First-principles data

Compound	Space group	System	Method	Result
CaBa2Te3	P-3m1, No. 164	temp. 300 K	r2SCAN+rVV10	κ_ph 3.9 W m⁻¹ K⁻¹; lattice thermal conductivity κ_l in the absence of isotopic disorder 4.0 W m⁻¹ K⁻¹; lattice thermal conductivity of a polycrystal with 100 nm grains 2.8 W m⁻¹ K⁻¹; lattice heat diffusivity 3.7 mm²/s; C_V/V 1.04 MJ/(m³ K); heat-capacity-weighted anharmonic linewidth (% of frequency) 1.4
GdBa2SbO6	R-3, No. 148	-	DFT (r2SCAN)	in-plane (ab) electron effective mass 0.41 m_e; effective electron mass in the c direction 0.40 m_e
ScMgRbO3	Cmcm, No. 63	-	r2SCAN shifted to the HSE06 gap	lowest photon energy with direct absorption coefficient α_dir ≥ 1 μm⁻¹ 6.04 eV; computed optical absorption onset relative to E_g 0.28 eV; lowest photon energy with direct absorption coefficient α_dir ≥ 10 μm⁻¹ 6.48 eV; α at 589 nm (direct transitions only) 0.00 per μm; ideal solar conversion efficiency of a 0.5 micron thick PV cell without phonon-assisted absorption 0.0 %
BaYCuS3	Cmcm	(011) surface	DFT (r2SCAN)	E_surf 0.58 J m-2
CaInCr2O8	I-4m2	-	r2SCAN+U	energy above the ground-state hull 101 meV atom⁻¹; density ρ 4.14 g/cc
MnBi3Se6	R3, No. 146	-	r2SCAN+rVV10	DOS at the Fermi level (SOC included) 0.32 per eV per atom
PaMnSi2O8	I-4m2, No. 119	-	r2SCAN+U	V/N 11.4 Å³ per atom
AuSc2Ag	Fm-3m, No. 225	-	hybrid DFT (HSE06)	V/N 19.7 Å³ per atom